compound & space group & system & method & remark & result \\
\hline
K1 Rb1 Sn1 Zn1 & P2_1/m, #11 & +3.6% biaxial strain in the (001) plane & PBEsol & - & strain energy per atom 3.916 meV/atom; average of the two in-plane principal stresses (tension taken as positive) 0.474 GPa \\
S6 Se1 Sn4 Te1 & R3m, #160 & +1.8% shear strain between [11-20] and [0001] & r2SCAN & - & strain energy per atom 0.676 meV/atom; shearing stress (τ) 0.460 GPa \\
Ir4 Ni1 Rh5 & P4/mmm, #123 & -0.5% uniaxial strain along [001] & MACE-MPA-0 (machine-learned potential) & - & strain energy per atom 0.344 meV/atom; uniaxial stress (tension positive) -1.587 GPa \\
Hg1 Nb1 Rh2 & I4/mmm, #139 & +2% biaxial strain in the (001) plane, other dimensions held & SevenNet-l3i5 (machine-learned potential) & doubtful: it relaxed to a cell whose proportions differ from the given one's by over 8% & strain energy per atom 14.13 meV/atom; average of the two in-plane principal stresses (tension taken as positive) 6.438 GPa \\
DyAgCu4 & F-43m & +2% biaxial strain in the (111) plane & PET-OMat-S (machine-learned potential) & - & strain energy per atom 4.818 meV/atom; average of the two in-plane principal stresses (tension taken as positive) 2.502 GPa \\
As1 Ga4 N1 P2 & Cm, #8 & -1.2% biaxial strain in the (001) plane & r2SCAN & - & strain energy per atom 3.051 meV/atom; average of the two in-plane principal stresses (tension taken as positive) -2.263 GPa \\
α-tin & - & +0.8% uniaxial strain along [001] & GFN1-xTB (tight binding) & - & strain energy per atom 0.259 meV/atom; uniaxial stress (tension positive) 0.280 GPa \\
stannite-type CZTSe & - & -1.6% uniaxial strain along [110] & PBEsol+U & - & strain energy per atom 1.348 meV/atom; uniaxial stress (tension positive) -1.192 GPa \\